- bismuth copper oxytelluride (BiCuOTe) [P4/nmm, #129], neutral missing Te atom, under tellurium-rich conditions: r2SCAN total magnetic moment change ΔM 0.0 μ_B
- BaSnSi3O9 [P-6c2], neutral Si vacancy, Si-rich: r2SCAN total magnetic moment change ΔM 0.0 μ_B
- Ba3Ti3O8 [P-1], neutral O vacancy, site 2i at 0.17 0.66 0.34, O-rich: r2SCAN+U total magnetic moment change ΔM 8 μ_B
- SrC2-II [C2/c], neutral Sr vacancy, Sr-rich: r2SCAN total magnetic moment change ΔM 0.0 μ_B
- Mg2HgCdS4 (magnesium mercury cadmium sulfide) [I-42m, #121], neutral missing Cd atom, under cadmium-rich conditions: r2SCAN total magnetic moment change ΔM 0.0 μ_B